When the cesium sodium magnesium selenide CsNaMgSe2 in I-4m2 is calculated with DFT (LDA), the unit cell volume (10 atoms) is 282.1 Å³. We ran DFT-PBEsol on Ca3TiO5 in I4/mcm and found that its unit cell volume is 465.5 Å³ and its number of formula units Z is 4. We ran DFT-PBEsol on HfZrPd in P4/nmm and found that its unit cell volume is 344.5 Å³ and its number of atoms in the cell is 18. We ran DFT-r2SCAN on the hafnium cadmium boride HfCdB in P-3m1 and found that its unit cell volume (6 atoms) is 94.20 Å³. We ran DFT-PBEsol on intermetallic K3Pb in Pm-3m and found that its unit cell volume is 178.1 Å³ and its number of atoms in the cell is 4. When intermetallic Li2Sn in Fm-3m is calculated with DFT-PBEsol, the unit cell volume (Z = 4) is 270.3 Å³. We ran r2SCAN+rVV10 on the thallium gallium telluride TlGaTe2 in I4/mcm and found that its unit cell volume (16 atoms) is 489.9 Å³. When the zinc manganese chromium sulfide ZnMnCr4S8 in F-43m is calculated with DFT-r2SCAN, the unit cell volume (Z = 4) is 1014 Å³. When TlGeI3 in R3m is calculated with DFT-r2SCAN, the unit cell volume (hexagonal axes, 15 atoms) is 654.6 Å³. When intermetallic PuCoAl in Amm2 is calculated with DFT-r2SCAN, the unit cell volume is 314.6 Å³, the number of formula units Z is 6 and the volume per atom is 17.48 Å³. When the yttrium scandium arsenide Y5Sc3As8 in R-3m is calculated with DFT-HSE06, the unit cell volume (hexagonal axes, Z = 3) is 1101 Å³. We ran PET-OMat-S (machine-learned potential) on TiMoAl6 in C2/m and found that its unit cell volume (Z = 2) is 246.6 Å³.